Simulation summary

formula & space group & system & functional & remark & result & experiment \\
\hline
SrTi3O4 & Ccc2 & - & r²SCAN+U & - & maximum on-site magnetic moment 0.87 Bohr magnetons; μ0M 0.00 T; energy change from FM to the most stable non-FM ordering -63 meV per magnetic atom & - \\
AgBa2In3Sn4 & P-4m2, no. 115 & - & r²SCAN & - & plasma frequency 4.22 eV; square root of the mean-square Fermi velocity 7.87 ×10⁵ m/s; bulk resistivity × electron mean free path 24.9 ×10⁻¹⁶ Ω m²; minimum plasma frequency 1.33 eV; plasma frequency along the direction where it is highest 5.09 eV; ρλ along the most favorable axis 17.6 ×10⁻¹⁶ Ω m² & - \\
MgNb4O10 & P1, no. 1 & - & r²SCAN & - & ρ_calc 5.21 g/cm3; formation energy ΔEcp relative to the most competing phases 73 meV per atom; E_coh per atom 6.54 eV atom⁻¹ & - \\
CoIr & C2/m, no. 12 & - & r²SCAN & - & distance between nearest cobalt atoms 2.56 Å; Co–Ir nearest-neighbor distance 2.58 Å & - \\
BaMo2O3(PO4)(P2O7) & Cc & - & r²SCAN+U & - & bulk modulus B 58 GPa & - \\
Ag3K3Sb2 & R-3m, no. 166 & - & r²SCAN with spin–orbit coupling & - & valence-band spin splitting 0.00 meV; α (VB spin splitting) 0.00 eV Å; conduction band spin-splitting energy 0.00 meV; linear spin-splitting coefficient of the conduction band 0.00 eV Å & - \\
KNaSe2O7 & P-1 & - & r²SCAN & - & heat of formation -1.19 eV atom⁻¹ & - \\
PtSe4Te & C2/m, no. 12 & Sb substituting for Te (Sb_Te), in the growth limit that most favours this defect & r²SCAN+rVV10 with HSE06 band edges & further charges may be stable & midgap formation energy 0.04 eV & - \\
O7RuY2 & P4/mbm, no. 127 & - & r²SCAN+rVV10 & - & ρ_calc 5.24 g/cm3; formation energy ΔEcp relative to the most competing phases 294 meV per atom; E_coh per atom 5.66 eV atom⁻¹; N(EF) 0.26 per eV per atom & - \\
Bi2O13P4 & C2/c, no. 15 & - & r²SCAN & - & calculated electronic band gap 5.37 eV & - \\
Ga3MgY & I-4m2, no. 119 & - & r²SCAN & - & net magnetic moment μ 0.00 μB per atom & - \\
Cs3DyLa2Se6 & C2/m, no. 12 & - & r²SCAN+rVV10 & - & mean Bader atomic volume of cesium 38.4 Å^3; mean Bader atomic volume of lanthanum 22.4 Å^3; mean Bader atomic volume of dysprosium 17.0 Å^3; mean Bader atomic volume of selenium 39.3 Å^3 & - \\
CrLi4O12W3 & P1, no. 1 & - & r²SCAN+U & - & average Bader charge of Li 0.91 e; average Bader charge of Cr 1.94 e; average Bader charge of W 3.12 e; average Bader charge of O -1.24 e & - \\
Na2LiLaBr6 & R3 & - & r²SCAN+rVV10 & - & VB1–VB2 splitting 0.01 eV & - \\
OSb2Se2 & C2/m, no. 12 & - & r²SCAN+rVV10 & - & average Bader charge of Sb 1.35 e; average Bader charge of O -1.28 e; average Bader charge of Se -0.71 e & - \\
MgRh2Sc4 & R-3m, no. 166 & - & r²SCAN & - & C_abs/V of a small sphere in water (400–700 nm) 14 μm²/μm³; C_abs/V of a small sphere in water (700–1350 nm) 8.4 μm²/μm³ & - \\
Mn5Ti4V3 & Amm2, no. 38 & - & r²SCAN & - & G 73.0 GPa; modulus of elasticity 179 GPa; transverse contraction ratio 0.23; ρ_calc 6.04 g/cm3; bulk modulus 110 GPa; universal anisotropy index A^U 0.25 & - \\
Ruddlesden-Popper O4Sr2Ti & - & - & vdW-DF3-opt2 & - & ρ_calc 5.03 g/cm3; formation energy ΔEcp relative to the most competing phases -10 meV per atom & density 4.7 g/cm³ \\
ordered Hg0.5Cd0.5Te0.5S0.5 & R3m, no. 160 & (01-12)-oriented surface, top layer a half layer of Cd, then Hg and, on the other side, top layer a half layer of Cd, then TeS & r²SCAN+rVV10 & - & average surface energy 0.40 J/m2; average isotropic surface stress (positive = tensile) 0.4 N/m & - \\
AgS8Zr4 & R-3m, no. 166 & - & r²SCAN & - & plasma frequency 2.09 eV; square root of the mean-square Fermi velocity 3.03 ×10⁵ m/s; bulk resistivity × electron mean free path 35.7 ×10⁻¹⁶ Ω m²; minimum plasma frequency 0.80 eV; plasma frequency along the direction where it is highest 2.49 eV; ρλ along the most favorable axis 25.2 ×10⁻¹⁶ Ω m² & - \\
AlB2P2As & C2 & (100) surface, 15.4 Å film & HSE12s+SOC & - & surface electron affinity (EA) 4.21 eV & - \\
CdHfPd6 & P4/mmm, no. 123 & - & HSE & - & lowest zone-center optical phonon frequency (negative if imaginary) 86.08 1/cm & - \\
CO5Sr3 & I4/mcm, no. 140 & Cl substituting for O (Cl_O), position 16l, fractional coordinates 0.12, 0.62, 0.33, optimal growth conditions for incorporating the defect & r²SCAN with HSE06 band edges & - & formation energy E_f of the defect with charge 0 for a Fermi level at the top of the valence band 3.54 eV; formation energy E_f of the defect with charge -1 for a Fermi level at the top of the valence band 8.09 eV & - \\
La4PtRu & C2/c, no. 15 & - & r²SCAN & - & stiffness coefficient c11 66.5 GPa; stiffness coefficient c12 25.2 GPa; stiffness coefficient c13 34.5 GPa; stiffness coefficient c22 29.4 GPa; stiffness coefficient c23 10.4 GPa; stiffness coefficient c33 60.9 GPa & - \\